Simulation summary

PBEsol+DMFT predicts that a (110) surface slab of Pt₃Ru (thickness ≈ 10 Å, indexed as {100} in the underlying cubic cell, Au substituted for the outermost Pt) has a linear specific heat coefficient γ of 25.136 mJ/(mol K²).